Calculated properties

[Boltzmann equation in r2SCAN] ordered InSb0.875As0.125 (No. 216): mean width of the phonons, as a share of their frequency, at 300 K by the Boltzmann equation in r2SCAN = 1.10 %
[Boltzmann equation in r2SCAN] boron oxide (No. 206), temperature: 300: mean width of the phonons, as a share of their frequency, at 300 K by the Boltzmann equation in r2SCAN = 24.40 %